PET-OMat-S (machine-learned potential) predicts that Au3Sn2Sb2 (gold tin antimonide) in Cm has a unit-cell volume of 342.4 Å³ and a number of atoms in the cell of 14.

r²SCAN predicts that intermetallic PtIn7 in Fm-3m has a unit-cell volume of 745.6 Å³, a number of atoms in the cell of 32 and a volume per atom of 23.30 Å³.

r²SCAN+rVV10 gives K2Tl2SiTe4 in Cc a volume of the unit cell (Z = 4) of 1278 Å³.

DFT-LDA gives ordered TiS1.5Se0.5 in P3m1 a cell volume (6 atoms) of 107.9 Å³.

r²SCAN predicts that intermetallic Cu3In2 in P-3m1 has a unit cell volume of 83.09 Å³ and a number of formula units Z of 1.

r²SCAN predicts that KNb3O8 (potassium niobium oxide) in Pm-3m has a unit cell volume of 127.9 Å³ and a number of formula units Z of 1.

GGA-PBEsol gives intermetallic CoNiAl2 in Pmma a unit-cell volume (8 atoms) of 92.04 Å³.

rev-vdW-DF2 gives ReMo3Se8 (rhenium molybdenum selenide) in Imm2 a conventional cell volume (24 atoms) of 489.8 Å³ and a volume per atom of 20.41 Å³.